Calculated properties

We ran HSE12s on BaLa2Zn2 (Cmmm) (on the lattice of BaCa2Zn2) and found that its wavenumber of the lowest-lying optical phonon at the Brillouin zone centre (negative if imaginary) is 32.54 cm⁻¹.
We ran PET-OMat-S (machine-learned potential) on rhombohedral TiMo4 (R-3m) (on the lattice of CrMo4) and found that its wavenumber of the lowest-lying optical phonon at the Brillouin zone centre (negative if imaginary) is 209.0 cm⁻¹.
We ran PET-OMAD-S (machine-learned potential) on tetragonal Pt2CoAl3 (P4/mmm) (-1.5% uniaxial strain along [110]) and found that its wavenumber of the lowest-lying optical phonon at the Brillouin zone centre (negative if imaginary) is 54.12 cm⁻¹.
We ran DFT-PBEsol on trigonal Ti6O (P-31m) (+2.4% uniaxial strain along [0001]) and found that its wavenumber of the lowest-lying optical phonon at the Brillouin zone centre (negative if imaginary) is 139.3 cm⁻¹.
When monoclinic SrZnAs (C2/m) (on the lattice of SrZnP) is calculated with DFT-HSE06, the wavenumber of the lowest-lying optical phonon at the Brillouin zone centre (negative if imaginary) is 97.23 cm⁻¹.
When monoclinic LiAg2La3O6 (C2/m) is calculated with DFT-PBEsol, the wavenumber of the lowest-lying optical phonon at the Brillouin zone centre (negative if imaginary) is 44.49 cm⁻¹, the orientationally averaged electronic relative permittivity εr,∞ is 4.419 and the directionally averaged long-wavelength refractive index is 2.102.
When BaCu2Al (R-3m) is calculated with HSEsol, the wavenumber of the lowest-lying optical phonon at the Brillouin zone centre (negative if imaginary) is 54.24 cm⁻¹.
When tetragonal lithium tetraiodoaluminate (LiAlI4) (I-4) (-1.5% biaxial strain in the (100) plane, other dimensions held) is calculated with DFT-HSE06, the wavenumber of the lowest-lying optical phonon at the Brillouin zone centre (negative if imaginary) is 26.57 cm⁻¹.
When hexagonal Mg4IrCuGe2 (P-6m2) is calculated with DFT-PBEsol, the wavenumber of the lowest-lying optical phonon at the Brillouin zone centre (negative if imaginary) is 76.68 cm⁻¹.
We ran PET-OMat-S (machine-learned potential) on orthorhombic Ir6Zn3ZrAl2 (Immm) (+0.75% biaxial strain in the (100) plane) and found that its wavenumber of the lowest-lying optical phonon at the Brillouin zone centre (negative if imaginary) is 78.47 cm⁻¹.
When orthorhombic K2TaNbO6 (Imm2) (+1% biaxial strain in the (010) plane) is calculated with DFT-PBEsol, the wavenumber of the lowest-lying optical phonon at the Brillouin zone centre (negative if imaginary) is 121.1 cm⁻¹, the orientationally averaged electronic relative permittivity εr,∞ is 5.355 and the directionally averaged long-wavelength refractive index is 2.314. Experiment gives KTa0.5Nb0.5O3 (alloy) a refractive index of 2.275 (film, at 488 nm).
When CaRh2TlPb (I4mm) (at 5 GPa) is calculated with SevenNet-0 (machine-learned potential) (remark: doubtful: it relaxed to a cell whose proportions differ from the given one's by over 8%), the wavenumber of the lowest-lying optical phonon at the Brillouin zone centre (negative if imaginary) is 57.62 cm⁻¹.
When Cu2ZrP2 (P-3m1) (+4.5% uniaxial strain along [0001], other dimensions held) is calculated with DFT-PBEsol, the wavenumber of the lowest-lying optical phonon at the Brillouin zone centre (negative if imaginary) is 105.0 cm⁻¹.
We ran DFT-r2SCAN on MgIn2GeN4 (I-42m) and found that its wavenumber of the lowest-lying optical phonon at the Brillouin zone centre (negative if imaginary) is 142.8 cm⁻¹.
We ran DFT-PBEsol on orthorhombic CaGe2Te3 (Immm) and found that its wavenumber of the lowest-lying optical phonon at the Brillouin zone centre (negative if imaginary) is -71.23 cm⁻¹.
We ran MACE-MPA-0 (machine-learned potential) on hexagonal Cu2Si (P-62m) and found that its wavenumber of the lowest-lying optical phonon at the Brillouin zone centre (negative if imaginary) is 78.74 cm⁻¹.
When rhombohedral GaAlB2N4 (R3m) (-0.5% biaxial strain in the (0001) plane) is calculated with DFT-PBEsol, the wavenumber of the lowest-lying optical phonon at the Brillouin zone centre (negative if imaginary) is 119.4 cm⁻¹, the average lattice thermal conductivity at 300 K is 35.98 W m⁻¹ K⁻¹, the in-plane (⊥ c) lattice thermal conductivity at 300 K is 43.45 W m⁻¹ K⁻¹ and the average κL at 300 K (isotopically pure) is 37.45 W m⁻¹ K⁻¹.
When tetragonal AgInGa4S4Se4 (P-42m) (+2.25% shear strain between [110] and [001]) is calculated with PET-OMAD-S (machine-learned potential), the wavenumber of the lowest-lying optical phonon at the Brillouin zone centre (negative if imaginary) is 34.35 cm⁻¹.
When cubic K2YO6Br (Fm-3m) (on the lattice of K2YO6I) is calculated with DFT-r2SCAN, the wavenumber of the lowest-lying optical phonon at the Brillouin zone centre (negative if imaginary) is 137.2 cm⁻¹ and the Δn (ne − no) is 0.000.
When cubic NbOsSb (F-43m) is calculated with DFT-PBEsol, the wavenumber of the lowest-lying optical phonon at the Brillouin zone centre (negative if imaginary) is 190.5 cm⁻¹, the average lattice thermal conductivity at 300 K is 24.60 W m⁻¹ K⁻¹ and the average κL at 300 K (isotopically pure) is 24.95 W m⁻¹ K⁻¹.
We ran DFT-r2SCAN on tetragonal ZnGa2GeN4 (I-42m) and found that its wavenumber of the lowest-lying optical phonon at the Brillouin zone centre (negative if imaginary) is 180.9 cm⁻¹, its average lattice thermal conductivity at 300 K is 85.21 W m⁻¹ K⁻¹, its in-plane (⊥ c) lattice thermal conductivity at 300 K is 84.06 W m⁻¹ K⁻¹, its lattice thermal conductivity κL along c at 300 K is 87.51 W m⁻¹ K⁻¹ and its average κL at 300 K (isotopically pure) is 94.85 W m⁻¹ K⁻¹.
We ran vdW-DF-cx on hexagonal LiBa2AgSb2 (P-6m2) and found that its wavenumber of the lowest-lying optical phonon at the Brillouin zone centre (negative if imaginary) is 50.09 cm⁻¹.
When monoclinic NaLuAs2O7 (C2) is calculated with DFT-PBEsol, the wavenumber of the lowest-lying optical phonon at the Brillouin zone centre (negative if imaginary) is 20.03 cm⁻¹, the orientationally averaged electronic relative permittivity εr,∞ is 3.197 and the directionally averaged long-wavelength refractive index is 1.788.
We ran PET-OMat-S (machine-learned potential) on NbAu3 (P63/mmc) and found that its wavenumber of the lowest-lying optical phonon at the Brillouin zone centre (negative if imaginary) is -32.79 cm⁻¹.